Calculated properties

Li4Mn3VP4O16 (space group No. 6) by r2SCAN+U => 11 component of the elastic stiffness tensor in Voigt notation 177 GPa, 12 component of the elastic stiffness tensor in Voigt notation 48.4 GPa, 13 component of the elastic stiffness tensor in Voigt notation 55.5 GPa, 22 component of the elastic stiffness tensor in Voigt notation 172 GPa, 23 component of the elastic stiffness tensor in Voigt notation 68.4 GPa, 33 component of the elastic stiffness tensor in Voigt notation 147 GPa
In2Zn3Te6 (space group No. 146) by r2SCAN+rVV10 and r2SCAN => 11 component of the elastic stiffness tensor in Voigt notation 66.6 GPa, 12 component of the elastic stiffness tensor in Voigt notation 27.7 GPa, 13 component of the elastic stiffness tensor in Voigt notation 16.8 GPa, 33 component of the elastic stiffness tensor in Voigt notation 79.2 GPa, 44 component of the elastic stiffness tensor in Voigt notation 15.1 GPa, 14 component of the elastic stiffness tensor in Voigt notation 0.0 GPa
Sc2FeC2 (space group C2/m) by r²SCAN => 46 component of the elastic stiffness tensor in Voigt notation -3.5 GPa
HfAg2TeO6 (space group No. 225) by r²SCAN => 11 component of the elastic stiffness tensor in Voigt notation 392 GPa, 12 component of the elastic stiffness tensor in Voigt notation 93.9 GPa, 44 component of the elastic stiffness tensor in Voigt notation 70.6 GPa
GaNi3Nb2 (space group No. 194) by r²SCAN => 11 component of the elastic stiffness tensor in Voigt notation 329 GPa, 12 component of the elastic stiffness tensor in Voigt notation 118 GPa, 13 component of the elastic stiffness tensor in Voigt notation 144 GPa, 33 component of the elastic stiffness tensor in Voigt notation 345 GPa, 44 component of the elastic stiffness tensor in Voigt notation 84.6 GPa
CsCl-type AgGd by r²SCAN => 11 component of the elastic stiffness tensor in Voigt notation 96.5 GPa, 12 component of the elastic stiffness tensor in Voigt notation 54.0 GPa, 44 component of the elastic stiffness tensor in Voigt notation 33.7 GPa
Sr3SbP (space group No. 14) by r2SCAN+rVV10 => 11 component of the elastic stiffness tensor in Voigt notation 83.0 GPa, 12 component of the elastic stiffness tensor in Voigt notation 21.1 GPa, 13 component of the elastic stiffness tensor in Voigt notation 18.4 GPa, 22 component of the elastic stiffness tensor in Voigt notation 62.1 GPa, 23 component of the elastic stiffness tensor in Voigt notation 24.6 GPa, 33 component of the elastic stiffness tensor in Voigt notation 49.6 GPa
BaSr5Bi4 (space group C2/m) by r2SCAN+rVV10 => 11 component of the elastic stiffness tensor in Voigt notation 34.1 GPa, 12 component of the elastic stiffness tensor in Voigt notation 24.2 GPa, 13 component of the elastic stiffness tensor in Voigt notation 9.1 GPa, 22 component of the elastic stiffness tensor in Voigt notation 55.6 GPa, 23 component of the elastic stiffness tensor in Voigt notation 17.8 GPa, 33 component of the elastic stiffness tensor in Voigt notation 66.8 GPa
ZnAg2Sc8 (space group No. 12) by r²SCAN => 11 component of the elastic stiffness tensor in Voigt notation 118 GPa, 12 component of the elastic stiffness tensor in Voigt notation 40.3 GPa, 13 component of the elastic stiffness tensor in Voigt notation 48.6 GPa, 22 component of the elastic stiffness tensor in Voigt notation 131 GPa, 23 component of the elastic stiffness tensor in Voigt notation 44.5 GPa, 33 component of the elastic stiffness tensor in Voigt notation 117 GPa
IrZn2MgO6 (space group No. 146) by r2SCAN and HSE06 => 15 component of the elastic stiffness tensor in Voigt notation -0.8 GPa
CoFeHf6 (space group No. 38) by r²SCAN => 11 component of the elastic stiffness tensor in Voigt notation 177 GPa, 12 component of the elastic stiffness tensor in Voigt notation 89.7 GPa, 13 component of the elastic stiffness tensor in Voigt notation 101 GPa, 22 component of the elastic stiffness tensor in Voigt notation 187 GPa, 23 component of the elastic stiffness tensor in Voigt notation 63.1 GPa, 33 component of the elastic stiffness tensor in Voigt notation 182 GPa
Ta4YC4 (space group No. 87) by r²SCAN => 11 component of the elastic stiffness tensor in Voigt notation 438 GPa, 12 component of the elastic stiffness tensor in Voigt notation 104 GPa, 13 component of the elastic stiffness tensor in Voigt notation 118 GPa, 33 component of the elastic stiffness tensor in Voigt notation 589 GPa, 44 component of the elastic stiffness tensor in Voigt notation 142 GPa, 66 component of the elastic stiffness tensor in Voigt notation 154 GPa